Computed values

Rh₆WZr (space group P4/mmm, tetragonal) | DFT-r2SCAN | E_above_hull 0.0 meV per atom | cohesive energy (E_coh) 6.31 eV/atom | DOS(E_F) 0.54 per eV per atom | bare linear specific-heat coefficient γ_b 10.16 mJ/(mol K²) | crystal density 12.69 g/cm³ | formation energy with SOC -0.518 eV/atom
Ga₂NiHf (space group Cmcm, orthorhombic) | DFT-r2SCAN | E_above_hull 0.0 meV per atom | cohesive energy (E_coh) 4.75 eV/atom | DOS(E_F) 0.45 per eV per atom | bare linear specific-heat coefficient γ_b 4.24 mJ/(mol K²) | crystal density 10.43 g/cm³ | formation energy with SOC -0.575 eV/atom
Sc8NiSn2 (space group C2/m) | DFT-r2SCAN | E_above_hull 102 meV per atom | cohesive energy (E_coh) 4.31 eV/atom | DOS(E_F) 0.87 per eV per atom | bare linear specific-heat coefficient γ_b 22.5 mJ/(mol K²) | crystal density 4.47 g/cm³ | formation energy with SOC -0.366 eV/atom
SrLa2SnC (space group P4/mmm) | DFT-r2SCAN | E_above_hull 80 meV per atom | cohesive energy (E_coh) 4.62 eV/atom | DOS(E_F) 0.18 per eV per atom | bare linear specific-heat coefficient γ_b 2.15 mJ/(mol K²) | crystal density 5.68 g/cm³ | formation energy with SOC -0.513 eV/atom
TaHfB₄ (space group P6/mmm, hexagonal) | DFT-r2SCAN | E_above_hull 21 meV per atom | cohesive energy (E_coh) 7.40 eV/atom | DOS(E_F) 0.20 per eV per atom | bare linear specific-heat coefficient γ_b 2.88 mJ/(mol K²) | crystal density 11.78 g/cm³ | formation energy with SOC -0.883 eV/atom
ZnIr₅Nb₄ (space group P4/mmm, tetragonal) | DFT-r2SCAN | E_above_hull 47 meV per atom | cohesive energy (E_coh) 6.82 eV/atom | DOS(E_F) 0.71 per eV per atom | bare linear specific-heat coefficient γ_b 16.7 mJ/(mol K²) | crystal density 15.06 g/cm³ | formation energy with SOC -0.527 eV/atom
amorphous Sb29Se71 | r2SCAN+rVV10 | vibrational entropy at 300 K 5.41 k_B per atom | zero-point energy 22.2 meV per atom
AuPd₃ (space group Cmmm, orthorhombic) | PBEsol+DMFT | electronic specific-heat coefficient γ 17.648 mJ/(mol K²)
FeCo (space group C2/m, monoclinic) | PBEsol+DMFT | electronic specific-heat coefficient γ 14.762 mJ/(mol K²)
half-Heusler IrZrAs | PET-OMAD-S (machine-learned potential) | lowest optical phonon frequency at Γ (imaginary shown as negative) 154.1 cm⁻¹ | linear CTE α_avg (300 K) 4.151 10⁻⁶/K | mode-averaged Grüneisen parameter at T = 300 K 0.941 | C_p(300 K) 71.10 J/(mol K) | entropy at 298.15 K 101.70 J/(mol K)
AlNi₂Mo (space group P4/mmm, tetragonal) | PBEsol+DMFT | electronic specific-heat coefficient γ 10.388 mJ/(mol K²)
BiCo₅Sc₁₂ (space group Immm, orthorhombic) | DFT-r2SCAN | E_above_hull 0.0 meV per atom | cohesive energy (E_coh) 4.41 eV/atom | DOS(E_F) 0.61 per eV per atom | bare linear specific-heat coefficient γ_b 25.7 mJ/(mol K²) | crystal density 4.89 g/cm³ | formation energy with SOC -0.279 eV/atom